Simulation summary

r2SCAN meta-GGA gives CsAlH4 (I41/amd) a volume of the conventional unit cell of 456.2 Å³, a number of formula units Z of 4 and a volume per atom of 19.01 Å³. r2SCAN meta-GGA gives SnGa₃Ag₂Zr₂ (Fmmm) a unit cell volume (Z = 4) of 589.9 Å³. DFT (PBEsol) predicts that Al₂Pt₃Ca (P6/mmm) has a unit cell volume of 104.5 Å³, a number of formula units Z of 1 and a volume per atom of 17.41 Å³. PET-OMAD-S+D3(BJ) (machine-learned potential) gives P₂SSe₂ (C2/m) (remark: doubtful: it relaxed to a cell whose proportions differ from the given one's by over 8%) a unit cell volume of 371.9 Å³ and a number of atoms in the cell of 20.